DFT results

[r2SCAN+D3(BJ)] silicon diselenide [I-42d, #122]: unit cell volume = 306.0 Å³, number of formula units Z = 4
[r2SCAN+D4] Ga8P3NAs4 [R3m, #160]: cell volume V (hexagonal axes, Z = 3) = 958.0 Å³